First-principles data

* Sr3Hf2TaO9 [P4/mmm]: MACE-MPA-0 (machine-learned potential) cell volume V 209.0 Å³, number of atoms in the cell 15, volume per atom 13.93 Å³
* Ni [P6/mmm]: MEAM (force field) volume of the unit cell 33.40 Å³, number of atoms in the cell 3
* Rb2TbNpO6 [Fm-3m]: r²SCAN unit cell volume 640.4 Å³, number of formula units Z 4, volume per atom 16.01 Å³
* α-quartz SiO2: PET-MAD-S 1.6 (machine-learned potential) conventional cell volume (9 atoms) 113.8 Å³
* Hg2CdTe2Se [Cmc2_1]: r2SCAN+rVV10 volume of the unit cell (24 atoms) 782.4 Å³
* YIr2Zn3 [P6/mmm]: HSE06 conventional cell volume (Z = 1) 101.3 Å³, volume per atom 16.89 Å³
* GaH3 [Immm]: rev-vdW-DF2 unit cell volume (8 atoms) 74.55 Å³, volume per atom 9.318 Å³
* Y2SeS [R3m]: LDA unit cell volume (hexagonal axes, 12 atoms) 254.5 Å³
* In2PAs [P3m1]: GGA-PBEsol unit cell volume 107.1 Å³, number of formula units Z 1, volume per atom 26.77 Å³
* η-TiNi3 [P63/mmc]: GGA-PBE volume of the conventional unit cell 188.2 Å³, number of atoms in the cell 16
* CuSiO3 [Imm2]: r²SCAN conventional cell volume 172.1 Å³, number of formula units Z 4, volume per atom 8.603 Å³
* full-Heusler Co2MnSb: GGA-PBEsol unit cell volume 208.4 Å³, number of formula units Z 4
* GeO2 [I4_1/amd]: PBEsol+U volume of the unit cell 126.2 Å³, number of formula units Z 4
* SbIn [C2/m]: GGA-PBEsol volume of the conventional unit cell (Z = 2) 105.2 Å³
* ZrSn3Se3S5 [P1]: PET-MAD-S 1.6+D3(BJ) (machine-learned potential) cell volume (Z = 1) 290.2 Å³
* CdZnTe2 [Aem2]: r²SCAN conventional cell volume (32 atoms) 1015 Å³, volume per atom 31.72 Å³
* Pt3SSe5 [P3m1]: PBE+D3(BJ) unit cell volume 173.7 Å³, number of formula units Z 1, volume per atom 19.30 Å³
* SrTiInSi2 [P4_2/mmc]: r²SCAN volume of the unit cell (Z = 2) 212.4 Å³
* LiMnF3 [P6_322]: PBE+U volume of the conventional unit cell 113.2 Å³, number of atoms in the cell 10, volume per atom 11.32 Å³
* CsNaSe [P4/nmm]: r2SCAN+rVV10 cell volume V (Z = 2) 196.7 Å³
* BiGa3O6 [C2/c]: r2SCAN+rVV10 cell volume V (40 atoms) 478.0 Å³
* Mo4W5 [P-3m1]: HSE06 volume of the unit cell 140.8 Å³, number of atoms in the cell 9
* Y3Rh2In [P4/mmm]: r²SCAN unit cell volume 133.0 Å³, number of atoms in the cell 6, volume per atom 22.17 Å³
* W2Ru2Cu3Ni [Fmmm]: HSE06 volume of the conventional unit cell 416.6 Å³, number of formula units Z 4